Ti2Rh (I4/mmm) by GGA-PBEsol => density of states within about 0.4 eV of the Fermi level 0.631 states/eV per atom
Mn₂Co₃Ge (P6₃/mmc) by HSE => density of states within about 0.4 eV of the Fermi level 0.271 states/eV per atom, spin polarisation near the Fermi level -14.50 %, largest spin moment on one atom 4.042 μB
Ti₂Co₂Cu₂GaAl (P-4m2) by SOGGA => density of states within about 0.4 eV of the Fermi level 0.756 states/eV per atom
Y₄CuSn₈ (Pmm2) by r2SCAN+rVV10+SOC (remark: doubtful) => density of states within about 0.4 eV of the Fermi level 0.344 states/eV per atom
Zr₂AuZn (P4/mmm), neutral Zn-on-Au antisite, 32 atoms/cell by r²SCAN => density of states within about 0.4 eV of the Fermi level 0.903 states/eV per atom
TiAu₂ (P6/mmm) by LAK => density of states within about 0.4 eV of the Fermi level 0.675 states/eV per atom
HfNi₆Sn (P4/mmm), Cd on the Sn site, substituted fraction x = 1/4 by HSE (remark: doubtful: the average over energy may be far from the value at the Fermi level itself, and can even change the other way) => density of states within about 0.4 eV of the Fermi level 0.291 states/eV per atom
TiNi₃Si₈ (R-3m), Co on the Ni site (site 2 of 2), substituted fraction x = 1/12 by MS0 => density of states within about 0.4 eV of the Fermi level 0.329 states/eV per atom
Hf₂WGa₂ (P4/mbm), neutral W-on-Hf antisite, 30 atoms/cell by r²SCAN => density of states within about 0.4 eV of the Fermi level 0.451 states/eV per atom
Mg₃RuZn₈ (P3m1), neutral Zn vacancy (site 1 of 4), 36 atoms/cell by GGA-PBEsol => density of states within about 0.4 eV of the Fermi level 0.283 states/eV per atom
Ni₅Si (Pmmn), non-spin-polarized by AM05 => density of states within about 0.4 eV of the Fermi level 1.259 states/eV per atom
Au₂Sn₃ (R-3c), Cd on the Au site, substituted fraction x = 1/12 by GGA-PBEsol => density of states within about 0.4 eV of the Fermi level 0.438 states/eV per atom